Simulation summary

When BaSrTi2O6 (No. 107) is calculated with r2SCANh, the volume of the conventional unit cell is 247.4 Å³ and the number of atoms in the cell is 20. When YV2Ga2 (No. 139) is calculated with HSE06 hybrid DFT, the volume of the conventional unit cell is 173.8 Å³ and the number of atoms in the cell is 10. We ran r2SCAN+rVV10 on Sb2Te3 (No. 62) and found that its volume of the conventional unit cell (Z = 4) is 673.4 Å³. When Au (No. 166) is calculated with r2SCAN meta-GGA, the volume of the conventional unit cell (hexagonal axes, 9 atoms) is 158.1 Å³. We ran DFT (PBEsol) on BaCaSiS4 (P21/m) and found that its volume of the conventional unit cell (14 atoms) is 334.6 Å³. We ran HSE06 hybrid DFT on Ag2SrSiTe4 (I-42m) and found that its volume of the conventional unit cell is 498.7 Å³ and its number of atoms in the cell is 16. We ran HISS on Cu2P (No. 225) and found that its volume of the conventional unit cell (12 atoms) is 163.7 Å³. When KNiIO6 (No. 149) is calculated with r2SCAN meta-GGA, the volume of the conventional unit cell (Z = 1) is 129.1 Å³ and the volume per atom is 14.34 Å³. When SrMg5P4 (No. 164) is calculated with SevenNet-0+D3(BJ) (machine-learned potential), the volume of the conventional unit cell (Z = 1) is 205.7 Å³ and the volume per atom is 20.57 Å³. When TiPd (No. 11) is calculated with HSE06 hybrid DFT, the volume of the conventional unit cell (4 atoms) is 61.44 Å³. We ran r2SCAN+U on CuBe3AlO5 (P63mc) and found that its volume of the conventional unit cell (20 atoms) is 160.4 Å³. When Mg4GeSe5 (No. 87) is calculated with DFT (PBEsol), the volume of the conventional unit cell (Z = 2) is 411.9 Å³.